compound	space group	system	method	remark	result
Al2MgSe4	R-3m, No. 166	n-type carriers	HSE06+SOC	-	thermoelectric power (TEP) at 300 K with doping of 1e+18 per cubic centimetre -292 uV/K; thermoelectric power (TEP) at 300 K with doping of 1e+19 per cubic centimetre -120 uV/K; thermoelectric power (TEP) at 300 K with doping of 1e+20 per cubic centimetre -62 uV/K; thermoelectric power (TEP) at 300 K with doping of 1e+21 per cubic centimetre -55 uV/K
CuBa2O2Cl	R-3m, No. 166	n-type carriers	HSE06+SOC	-	thermoelectric power (TEP) at 300 K with doping of 1e+18 per cubic centimetre -632 uV/K; thermoelectric power (TEP) at 300 K with doping of 1e+19 per cubic centimetre -434 uV/K; thermoelectric power (TEP) at 300 K with doping of 1e+20 per cubic centimetre -242 uV/K; thermoelectric power (TEP) at 300 K with doping of 1e+21 per cubic centimetre -79 uV/K
RuAsP	Pmn2_1, No. 31	n-type carriers	HSE06+SOC	-	thermoelectric power (TEP) at 300 K with doping of 1e+18 per cubic centimetre -505 uV/K; thermoelectric power (TEP) at 300 K with doping of 1e+19 per cubic centimetre -310 uV/K; thermoelectric power (TEP) at 300 K with doping of 1e+20 per cubic centimetre -137 uV/K; thermoelectric power (TEP) at 300 K with doping of 1e+21 per cubic centimetre -34 uV/K
Mo2YCsO8	P2/c, No. 13	hole transport	r²SCAN+SOC	-	thermoelectric power (TEP) at 300 K with doping of 1e+18 per cubic centimetre 726 uV/K; thermoelectric power (TEP) at 300 K with doping of 1e+19 per cubic centimetre 528 uV/K; thermoelectric power (TEP) at 300 K with doping of 1e+20 per cubic centimetre 334 uV/K; thermoelectric power (TEP) at 300 K with doping of 1e+21 per cubic centimetre 156 uV/K
Al4P6S18	C2, No. 5	hole transport	HSE06+SOC	-	thermoelectric power (TEP) at 300 K with doping of 1e+18 per cubic centimetre 625 uV/K; thermoelectric power (TEP) at 300 K with doping of 1e+19 per cubic centimetre 428 uV/K; thermoelectric power (TEP) at 300 K with doping of 1e+20 per cubic centimetre 238 uV/K; thermoelectric power (TEP) at 300 K with doping of 1e+21 per cubic centimetre 95 uV/K
Cu2ZnGeTe4	I-4	holes	r²SCAN+SOC	The undoped crystal's own electrons and holes change the coefficient by 10 μV/K or more up to 10²⁰ per cm³ at 300 K, up to 10²⁰ at 600 K and up to 10²⁰ at 900 K, and the second set's often at heavier doping and lower temperature too. Those values, of which some even have their sign reversed, hang on the overlap, and on giving electrons and holes the same relaxation time. r2SCAN can close a real gap. HSE06 gives these bands a gap of 0.37 eV	thermoelectric power (TEP) at 300 K with doping of 1e+18 per cubic centimetre -13 uV/K; thermoelectric power (TEP) at 300 K with doping of 1e+19 per cubic centimetre 3 uV/K; thermoelectric power (TEP) at 300 K with doping of 1e+20 per cubic centimetre 71 uV/K; thermoelectric power (TEP) at 300 K with doping of 1e+21 per cubic centimetre 33 uV/K
PdZnF6	R-3, No. 148	hole transport	HSE06+SOC	-	thermoelectric power (TEP) at 300 K with doping of 1e+18 per cubic centimetre 751 uV/K; thermoelectric power (TEP) at 300 K with doping of 1e+19 per cubic centimetre 553 uV/K; thermoelectric power (TEP) at 300 K with doping of 1e+20 per cubic centimetre 355 uV/K; thermoelectric power (TEP) at 300 K with doping of 1e+21 per cubic centimetre 167 uV/K
ZnBeO2	I-42d	electrons	r²SCAN+SOC	-	thermoelectric power (TEP) at 300 K with doping of 1e+18 per cubic centimetre -370 uV/K; thermoelectric power (TEP) at 300 K with doping of 1e+19 per cubic centimetre -183 uV/K; thermoelectric power (TEP) at 300 K with doping of 1e+20 per cubic centimetre -54 uV/K
cesium hexachlorocerate(IV)	P-3m1, No. 164	hole transport	HSE06+SOC	-	thermoelectric power (TEP) at 300 K with doping of 1e+18 per cubic centimetre 733 uV/K; thermoelectric power (TEP) at 300 K with doping of 1e+19 per cubic centimetre 535 uV/K; thermoelectric power (TEP) at 300 K with doping of 1e+20 per cubic centimetre 338 uV/K; thermoelectric power (TEP) at 300 K with doping of 1e+21 per cubic centimetre 150 uV/K
tetradymite Bi2Te2S	-	n-type carriers	HSE06+SOC	-	thermoelectric power (TEP) at 300 K with doping of 1e+18 per cubic centimetre -249 uV/K; thermoelectric power (TEP) at 300 K with doping of 1e+19 per cubic centimetre -102 uV/K; thermoelectric power (TEP) at 300 K with doping of 1e+20 per cubic centimetre -38 uV/K
Ba3Ga2Sb4	C2/m	electrons	r²SCAN+SOC	The undoped crystal's own electrons and holes change the coefficient by 10 μV/K or more up to 10²⁰ per cm³ at 300 K, up to 10²⁰ at 600 K and up to 10²¹ at 900 K, and the second set's often at heavier doping and lower temperature too. Those values, of which some even have their sign reversed, hang on the overlap, and on giving electrons and holes the same relaxation time. r2SCAN can close a real gap. HSE06 gives these bands no gap	thermoelectric power (TEP) at 300 K with doping of 1e+18 per cubic centimetre -7 uV/K; thermoelectric power (TEP) at 300 K with doping of 1e+19 per cubic centimetre -7 uV/K; thermoelectric power (TEP) at 300 K with doping of 1e+20 per cubic centimetre -11 uV/K; thermoelectric power (TEP) at 300 K with doping of 1e+21 per cubic centimetre -12 uV/K
Ag2SiSe3	Cc, No. 9	hole transport	r²SCAN+SOC	-	thermoelectric power (TEP) at 300 K with doping of 1e+18 per cubic centimetre 663 uV/K; thermoelectric power (TEP) at 300 K with doping of 1e+19 per cubic centimetre 466 uV/K; thermoelectric power (TEP) at 300 K with doping of 1e+20 per cubic centimetre 273 uV/K; thermoelectric power (TEP) at 300 K with doping of 1e+21 per cubic centimetre 96 uV/K
chalcopyrite lithium gallium telluride	I-42d, No. 122	hole transport	HSE06+SOC	-	thermoelectric power (TEP) at 300 K with doping of 1e+18 per cubic centimetre 396 uV/K; thermoelectric power (TEP) at 300 K with doping of 1e+19 per cubic centimetre 216 uV/K; thermoelectric power (TEP) at 300 K with doping of 1e+20 per cubic centimetre 105 uV/K; thermoelectric power (TEP) at 300 K with doping of 1e+21 per cubic centimetre 38 uV/K
NaLi3N4H8	I-4, No. 82	n-type carriers	HSE06+SOC	-	thermoelectric power (TEP) at 300 K with doping of 1e+18 per cubic centimetre -419 uV/K; thermoelectric power (TEP) at 300 K with doping of 1e+19 per cubic centimetre -227 uV/K; thermoelectric power (TEP) at 300 K with doping of 1e+20 per cubic centimetre -76 uV/K
Sr6N2Te3	I4/mmm	electrons	r²SCAN+SOC	The undoped crystal's own electrons and holes change the coefficient by 10 μV/K or more up to 10¹⁸ per cm³ at 900 K, and the second set's often at heavier doping and lower temperature too. Those values hang on the gap, and on giving electrons and holes the same relaxation time. r2SCAN usually makes a gap too narrow. HSE06 gives these bands a gap of 1.59 eV	thermoelectric power (TEP) at 300 K with doping of 1e+18 per cubic centimetre -508 uV/K; thermoelectric power (TEP) at 300 K with doping of 1e+19 per cubic centimetre -313 uV/K; thermoelectric power (TEP) at 300 K with doping of 1e+20 per cubic centimetre -137 uV/K; thermoelectric power (TEP) at 300 K with doping of 1e+21 per cubic centimetre -25 uV/K
Ca2MgO3	Immm	holes	r²SCAN+SOC	-	thermoelectric power (TEP) at 300 K with doping of 1e+18 per cubic centimetre 608 uV/K; thermoelectric power (TEP) at 300 K with doping of 1e+19 per cubic centimetre 412 uV/K; thermoelectric power (TEP) at 300 K with doping of 1e+20 per cubic centimetre 232 uV/K; thermoelectric power (TEP) at 300 K with doping of 1e+21 per cubic centimetre 102 uV/K
BiAgBaTe3	P2_1/m, No. 11	n-type carriers	r²SCAN+SOC	The undoped crystal's own electrons and holes change the coefficient by 10 μV/K or more up to 10¹⁹ per cm³ at 600 K and up to 10²⁰ at 900 K, and the second set's often at heavier doping and lower temperature too. Those values hang on the gap, and on giving electrons and holes the same relaxation time. r2SCAN usually makes a gap too narrow. HSE06 gives these bands a gap of 0.54 eV	thermoelectric power (TEP) at 300 K with doping of 1e+18 per cubic centimetre -433 uV/K; thermoelectric power (TEP) at 300 K with doping of 1e+19 per cubic centimetre -242 uV/K; thermoelectric power (TEP) at 300 K with doping of 1e+20 per cubic centimetre -66 uV/K
SrMgS2O8	R-3, No. 148	n-type carriers	HSE06+SOC	-	thermoelectric power (TEP) at 300 K with doping of 1e+18 per cubic centimetre -399 uV/K; thermoelectric power (TEP) at 300 K with doping of 1e+19 per cubic centimetre -208 uV/K; thermoelectric power (TEP) at 300 K with doping of 1e+20 per cubic centimetre -64 uV/K
Ca2SrSbN	P4/mmm, No. 123	n-type carriers	HSE06+SOC	-	thermoelectric power (TEP) at 300 K with doping of 1e+18 per cubic centimetre -395 uV/K; thermoelectric power (TEP) at 300 K with doping of 1e+19 per cubic centimetre -207 uV/K; thermoelectric power (TEP) at 300 K with doping of 1e+20 per cubic centimetre -69 uV/K
TeOF2	P2_1, No. 4	n-type carriers	HSE06+SOC	-	thermoelectric power (TEP) at 300 K with doping of 1e+18 per cubic centimetre -599 uV/K; thermoelectric power (TEP) at 300 K with doping of 1e+19 per cubic centimetre -401 uV/K; thermoelectric power (TEP) at 300 K with doping of 1e+20 per cubic centimetre -209 uV/K; thermoelectric power (TEP) at 300 K with doping of 1e+21 per cubic centimetre -66 uV/K
Ag2HgGeTeSe3	Cm	holes	r²SCAN+SOC	The undoped crystal's own electrons and holes change the coefficient by 10 μV/K or more up to 10¹⁹ per cm³ at 300 K, up to 10²⁰ at 600 K and up to 10²⁰ at 900 K, and the second set's often at heavier doping and lower temperature too. Those values, of which some even have their sign reversed, hang on the gap, and on giving electrons and holes the same relaxation time. r2SCAN usually makes a gap too narrow. HSE06 gives these bands a gap of 0.35 eV	thermoelectric power (TEP) at 300 K with doping of 1e+18 per cubic centimetre -4 uV/K; thermoelectric power (TEP) at 300 K with doping of 1e+19 per cubic centimetre 196 uV/K; thermoelectric power (TEP) at 300 K with doping of 1e+20 per cubic centimetre 136 uV/K; thermoelectric power (TEP) at 300 K with doping of 1e+21 per cubic centimetre 50 uV/K
Sc2O2Te	I4/mmm, No. 139	hole transport	HSE06+SOC	-	thermoelectric power (TEP) at 300 K with doping of 1e+18 per cubic centimetre 598 uV/K; thermoelectric power (TEP) at 300 K with doping of 1e+19 per cubic centimetre 400 uV/K; thermoelectric power (TEP) at 300 K with doping of 1e+20 per cubic centimetre 203 uV/K; thermoelectric power (TEP) at 300 K with doping of 1e+21 per cubic centimetre 42 uV/K
GaOF	P4_12_12, No. 92	n-type carriers	HSE06+SOC	-	thermoelectric power (TEP) at 300 K with doping of 1e+18 per cubic centimetre -368 uV/K; thermoelectric power (TEP) at 300 K with doping of 1e+19 per cubic centimetre -181 uV/K; thermoelectric power (TEP) at 300 K with doping of 1e+20 per cubic centimetre -53 uV/K
orthorhombic SiP2	Pbam	electrons	HSE06+SOC	-	thermoelectric power (TEP) at 300 K with doping of 1e+18 per cubic centimetre -540 uV/K; thermoelectric power (TEP) at 300 K with doping of 1e+19 per cubic centimetre -345 uV/K; thermoelectric power (TEP) at 300 K with doping of 1e+20 per cubic centimetre -173 uV/K; thermoelectric power (TEP) at 300 K with doping of 1e+21 per cubic centimetre -60 uV/K